Rb2MoO4 (C2/m); r2SCAN; averaged Rb self-IFC: 38 N/m; averaged Mo self-IFC: 984 N/m; averaged O self-IFC: 240 N/m
ScPt4Zn3 (I4/mmm); r2SCAN; bulk elastic modulus: 185 GPa
Sr(NO3)2 (Pa-3), electrons; HSE06 + spin-orbit coupling (remark: The electrons are so heavy that they may hop rather than move in bands, which the calculation assumes); maximum PF/τ at 300 K: 6.8 ×10¹⁰ W/(m K² s); maximum PF/τ at 600 K: 5.4 ×10¹⁰ W/(m K² s); maximum PF/τ at 900 K: 4.8 ×10¹⁰ W/(m K² s)
wurtzite SiC, Al dopant on a C site (Al_C); r²SCAN with HSE06 band edges; charge-state transition level (3+/2+) referenced to the VBM: 0.52 eV; charge-state transition level (3+/2+) under the CBM: 2.65 eV; charge-state transition level (2+/+) referenced to the VBM: 0.89 eV; charge-state transition level (2+/+) under the CBM: 2.27 eV
MgZr4C3 (R-3m); r2SCAN; G: 83.0 GPa; Young's modulus (Y): 203 GPa; Poisson coefficient: 0.23; density: 5.50 g cm⁻³; inverse volume compressibility: 120 GPa; elastic anisotropy index Aᵁ: 1.4
olivine-type NaYGeO4, hole transport; HSE06 + spin-orbit coupling; maximum PF/τ at 300 K: 11 ×10¹⁰ W/(m K² s); maximum PF/τ at 600 K: 19 ×10¹⁰ W/(m K² s); maximum PF/τ at 900 K: 21 ×10¹⁰ W/(m K² s)
LaMgCu2Si2 (P-3m1); r2SCAN; average volume of lanthanum atoms by Bader partitioning: 22.5 Å3; average volume of magnesium atoms by Bader partitioning: 5.4 Å3; average volume of copper atoms by Bader partitioning: 17.0 Å3; average volume of silicon atoms by Bader partitioning: 22.3 Å3
amorphous Zn0.5Ge0.25W0.2Al0.05O1.68; r²SCAN+rVV10 (remark: a learned potential made the glass; this method failed its lab check; its conductivities tend to be low); AF thermal conductivity at 100 K: 0.366 W/(m·K); AF thermal conductivity at 150 K: 0.465 W/(m·K); AF thermal conductivity at 200 K: 0.528 W/(m·K); AF thermal conductivity at 250 K: 0.570 W/(m·K); AF thermal conductivity at 400 K: 0.641 W/(m·K); AF thermal conductivity at 500 K: 0.665 W/(m·K)
diamond-cubic C, diffusion of C-site B via C vacancies, charge state -1, unpaired electrons: 2; r2SCAN; Em (3D): 4.28 eV; highest transition state energy for dopant hopping: 1.69 eV
Cd4MnSe5 (I-4); HSE06; computed Eg^dir: 1.82 eV
(110)-oriented Cd3BeTe4 surface (I-42m), terminated by CdBeTe2 over Te, from the bulk band edges; HSE06; VBM depth below vacuum: 5.8 eV
AgAlTeS (Cc), for T = 300 K; r²SCAN+rVV10; phonon thermal conductivity: 1.1 W/(m·K); isotope-pure lattice thermal conductivity (LTC): 1.1 W/(m·K); κph with boundary scattering for 100 nm grains: 0.77 W/(m·K); thermal diffusivity α (lattice only): 0.71 mm²/s; isochoric heat capacity per unit volume: 1.50 MJ/(m³ K); heat-capacity-weighted mean anharmonic linewidth relative to frequency (%): 3.3
ErPt3 (Pm-3m); r2SCAN; L* (CIELAB colour): 79; redness (a*): -4; CIELAB b*: -9; C*ab: 10
ordered RbCaAs0.5P0.5 (P4mm); r²SCAN+rVV10; mh* (ab plane): 4.6 m_0; hole eff. mass (c direction): 1.5 m_0
RuIn2BiO8 (Cmmm), neutral O vacancy (next to 1 Bi, 1 In and 1 Ru), 24-atom cell, from the pure elements; MACE-MPA-0 (machine-learned potential); E_f: 1.8 eV
RbMgBi (P4/nmm), -2.25% biaxial (110) strain at constant perpendicular cell length; PET-OMat-S (machine-learned potential); lowest optical-branch frequency at the BZ center (negative for an imaginary mode): 48.74 cm^-1
orthorhombic YbAlO3, for T = 600 K; r2SCAN; median mean free path of heat-carrying phonons: 31 nm; median group velocity of heat-carrying phonons: 3.1 km s⁻¹; median lifetime of heat-carrying phonons: 8.7 ps
InGaAlSb2As (Cc); HSE06; computed band gap Eg: 1.1 eV
Sr2CaAg3 (P4/mmm); BLYP; formation energy: -0.4 eV/atom
La3Fe7Ga2 (R-3m); r2SCAN; 5d-projected local density of states at the Fermi level per eV per lanthanum atom: 0.48; 4f-projected local density of states at the Fermi level per eV per lanthanum atom: 0.072; 3d-projected local density of states at the Fermi level per eV per iron atom: 0.58; 4s-projected local density of states at the Fermi level per eV per gallium atom: 0.025; 4p-projected local density of states at the Fermi level per eV per gallium atom: 0.19
K2InBiI6 (R3); PBEsol (remark: doubtful); εs: 17
(001)-oriented HfZr2 surface (Cmcm), 10.1 Å thin film; PBEsol; vacuum work function: 4.3 eV
AgAuTe2 (C2/m); r²SCAN+rVV10; width of the energy range where the principal components of Re ε differ in sign: 0.24 eV; ⟨ε2^inter⟩ (800–2500 nm): 34
Sr2LaMn3O9 (C2/c); r²SCAN+U; minimum Mn–O interatomic distance: 1.89 Å; minimum La–O interatomic distance: 2.53 Å; minimum Sr–O interatomic distance: 2.56 Å
ordered Zn0.25Cd0.75S0.75Se0.25 (P3m1), P = 1 GPa; PBEsol (remark: doubtful); average high-frequency dielectric constant: 6.673; directionally averaged long-wavelength refractive index: 2.583
orthorhombic-I HfO2, Nb dopant on a Hf site (Nb_Hf); HSE06; 300 K emission peak width (FWHM) for capture of a VBM hole by the 0 charge state: 0.65 eV
MgCuGaTe3 (Cm); HSE06; computed lowest direct band-gap energy E_dir: 1.241 eV; G_Hill: 19.87 GPa; modulus of elasticity (Hill average): 51.98 GPa; νH: 0.308; longitudinal wave velocity of the polycrystalline aggregate: 3.770 km s⁻¹; transverse sound velocity vt of the polycrystalline aggregate: 1.986 km s⁻¹
LiBaP (P63/mmc); evGW0@r²SCAN; computed band gap Eg: 1.8 eV
CrIr2Ge (Fm-3m); PBEsol+DMFT; largest local d moment surviving at long times in the paramagnet: 3.514 Bohr magnetons; max. d-shell μ_inst: 3.724 Bohr magnetons
RaBaSrPbTe4 (Pmma); r²SCAN+rVV10; formation energy: -1.6 eV/atom
KCaPu2Br8 (P2/m); r²SCAN+U; density of states at the Fermi energy: 0.46 per eV per atom
MgZr5In4 (P4/mmm); r2SCAN; volume-normalized absorption cross section of a small nanosphere in water (400–700 nm): 15 μm²/μm³; volume-normalized absorption cross section of a small nanosphere in water (700–1350 nm): 7.3 μm²/μm³